Computed values

trigonal RbIrTe<sub>2</sub> [P-3m1] was studied in GGA-PBEsol, where its Debye temperature (elastic) equals 206.8 K.
CaPdAgGa [R3m] was studied in GGA-PBEsol, where its Debye temperature (elastic) equals 236.9 K.
orthorhombic MnFe<sub>2</sub>In<sub>3</sub> [Cmmm] was studied in MACE-MPA-0 (machine-learned potential), where its Debye temperature (elastic) equals 279.1 K.
Within GGA-PBEsol, rhombohedral ordered Mg<sub>0.25</sub>Cd<sub>0.75</sub>Se<sub>0.25</sub>Te<sub>0.75</sub> [R3m] is found to have a Debye temperature (elastic) of 172.2 K.
Within GAM, ScCuTe2 [P-421m] is found to have a Debye temperature (elastic) of 149.9 K.
orthorhombic CsAuHgS<sub>2</sub> [Cmme] was studied in GGA-PBEsol, where its Debye temperature (elastic) equals 92.88 K.
Within PET-OMat-S (machine-learned potential), monoclinic ordered Ba<sub>0.5</sub>Sr<sub>0.5</sub>Sb<sub>2</sub> [Pm] ((1+1) SL) is found to have a Debye temperature (elastic) of 175.9 K.
Within SevenNet-0 (machine-learned potential), In3GaAs3Sb [Cm] is found to have a Debye temperature (elastic) of 189.8 K.
Within r2SCAN meta-GGA, WAs [Pnma] is found to have a Debye temperature (elastic) of 337.8 K.
Y2Cr2CoAl [C2/m] was studied in PET-OMat-S (machine-learned potential), where its Debye temperature (elastic) equals 329.2 K.
Within r2SCAN meta-GGA, orthorhombic TiVCr [Imma] is found to have a Debye temperature (elastic) of 430.0 K.
In6As5Sb [Pmm2] was studied in GGA-PBEsol, where its Debye temperature (elastic) equals 227.6 K.
TiCoCuZn [F-43m] was studied in r2SCAN meta-GGA, where its Debye temperature (elastic) equals 428.2 K.
orthorhombic BeSiAs<sub>2</sub> [Pmn2<sub>1</sub>] was studied in SevenNet-0 (machine-learned potential), where its Debye temperature (elastic) equals 285.2 K.
Within GGA-PBEsol, orthorhombic NbCo<sub>2</sub>B<sub>4</sub> [Immm] is found to have a Debye temperature (elastic) of 866.2 K.
tetragonal Ti<sub>6</sub>Mo<sub>2</sub>Cu<sub>3</sub>Ni [I4mm] was studied in EAM (force field), where its Debye temperature (elastic) equals 383.5 K.
tetragonal W<sub>2</sub>IrPt [P4/mmm] was studied in DFT-LDA, where its Debye temperature (elastic) equals 418.9 K.
orthorhombic K<sub>2</sub>Ag<sub>4</sub>BiAs [Pmm2] was studied in GGA-PBEsol, where its Debye temperature (elastic) equals 140.4 K.
cubic Cs<sub>6</sub>TeSO<sub>8</sub>F<sub>2</sub> [F-43m] was studied in SevenNet-l3i5 (machine-learned potential), where its Debye temperature (elastic) equals 176.4 K.
Within GGA-PBEsol, orthorhombic magnesium sulphate [Pmn2<sub>1</sub>] is found to have a Debye temperature (elastic) of 579.3 K.
Within GGA-PBEsol, cubic LaYGaAl [F-43m] is found to have a Debye temperature (elastic) of 297.7 K.
Within GGA-PBEsol, MnRuCoSn [F-43m] is found to have a Debye temperature (elastic) of 393.9 K.
tetragonal Sc<sub>2</sub>HfZn [P4/mmm] was studied in HSE06 hybrid DFT, where its Debye temperature (elastic) equals 344.5 K.
Within r2SCAN meta-GGA, orthorhombic ordered HfGa<sub>0.75</sub>Al<sub>0.25</sub> [Pmm2] is found to have a Debye temperature (elastic) of 329.6 K.